DFT results

r²SCAN run on α-VSr2O4, O 1s photoelectron line, reference: IrO2, in space group 136 finished: initial-state CLS = -1.41 eV
r²SCAN run on orthorhombic barium copper oxide (Ba2CuO3) (space group Immm), Cu 2p photoelectron line, reference: copper, in space group 225 (remark: Divalent Cu's line probably comes out about 2 eV too low, so even the shift's sign may be wrong) finished: initial-state CLS = 0.12 eV